tetragonal Sr2AlMoO6 [I4/mmm]; r²SCAN+U; elastic shear modulus: 96.0 GPa; modulus of elasticity in tension: 245 GPa; Poisson ratio (ν): 0.28; ρ_calc: 5.62 g/cm^3; bulk modulus: 184 GPa; AU: 0.09
hexagonal ZrCrAs [P-62m]; r2SCAN; ⟨ε2^inter⟩ (800–2500 nm): 30
SnGeTe2 [R3m]; r²SCAN+rVV10; ρ_calc: 6.25 g/cm^3; formation energy ΔEcp relative to the most competing phases: 29 meV atom⁻¹; cohesive energy of the solid: 3.26 eV/atom
MgH2Se2O8 [P21/c]; r2SCAN; calculated direct gap Eg^dir: 4.41 eV
triclinic CuV3O8 [P-1]; r2SCAN; single-crystal elastic constant C24: -31.7 GPa; single-crystal elastic constant C25: -13.7 GPa; single-crystal elastic constant C26: -20.8 GPa; single-crystal elastic constant C34: -39.5 GPa; single-crystal elastic constant C35: -10.6 GPa; single-crystal elastic constant C36: -16.8 GPa
Y4RhAl12 [Im-3m]; r2SCAN (remark: metallic, and in good metals electrons carry most of the heat); bulk/shear modulus ratio: 1.29; P-wave velocity VP: 6.71 km/s; shear wave velocity: 4.15 km/s; average speed of sound: 4.57 km/s; T_Debye: 513 K; minimal lattice thermal conductivity (k_min): 1.2 W/m·K
Y2NiAlSi [Imm2]; r2SCAN; ⟨V_Bader⟩(Y): 16.3 Å^3; ⟨V_Bader⟩(Ni): 22.1 Å^3; ⟨V_Bader⟩(Al): 16.9 Å^3; ⟨V_Bader⟩(Si): 26.9 Å^3
2L-Bi2Te2S; r²SCAN+rVV10; perpendicular interlayer spring constant per unit area (k⊥): 34.7 GPa/nm; interfacial shear stiffness: 14.2 GPa/nm; interlayer gap d_gap (nucleus to nucleus): 3.16 Å
tetragonal TmCu2Si2 [I4/mmm]; r2SCAN; main component Vzz of the EFG tensor at Cu: -1.29 ×10²¹ V/m²; EFG asymmetry (Cu): 0.00; Cu quadrupolar coupling magnitude: 6.85 MHz; maximum copper nuclear quadrupole resonance (NQR) frequency: 3.42 MHz; main component Vzz of the EFG tensor at Si: 0.89 ×10²¹ V/m²; EFG asymmetry (Si): 0.00
rhombohedral Be2HfN2 (0001) [R-3m]; r2SCAN; electron work function: 2.85 eV
Y5Pt2Ag [I4/mcm]; r2SCAN; magnetic moment: 0.09 μ_B/atom
amorphous ZrSiO4, C on O's site, mean over sites; HSE06 (remark: this method missed its lab check; a learned potential made the glass); vertical level position in the gap measured from EV, charge change -2 to -1: 2.67 eV; vertical (Franck–Condon) -2 → -1 transition level below the CBM: 2.90 eV